| compound | symmetry | case | functional | remark | surface energy [J/m²] |
|---|---|---|---|---|---|
| hP6-tungsten diboride | - | (10-10) face, 10.1-Å-thick slab | DFT-LDA | doubtful: it includes the strain energy of another functional's geometry | 3.5 |
| zinc blende manganese monotelluride | - | (100) face | r2SCAN+rVV10 | may be polar | 1.5 |
| LuZnGaO4 | P4_122, no. 91 | (001) face | r2SCAN meta-GGA | - | 1.1 |
| Na3LiW2Mo4Se8 | P-1, no. 2 | (010) face | r2SCAN meta-GGA | - | 0.4 |
| Si2BP | I-42d, no. 122 | (114) face | r2SCAN meta-GGA | may be polar | 1.8 |
| L12 Cu3Ag | Pm-3m, no. 221 | (221) face | r2SCAN meta-GGA | - | 1.4 |
| K3TaTe4 | I-43m | (100) surface | r2SCAN+rVV10 | - | 0.3 |
| LiMgAgSi | F-43m, no. 216 | (331) face | r2SCAN+rVV10 | - | 0.8 |
| Y2MgCu2 | P4/mbm, no. 127 | (310) face | r2SCAN meta-GGA | - | 1.2 |
| Mg3TeSe2 | Cc | (33-1) surface | r2SCAN+rVV10 | - | 0.6 |
| LiSr15(O2)16 | Cm, no. 8 | (001) face | r2SCAN meta-GGA | perhaps lowered by a distortion | 0.3 |
| RbNbN2 | Pbca, no. 61 | (021) face | r2SCAN meta-GGA | may be polar | 1.4 |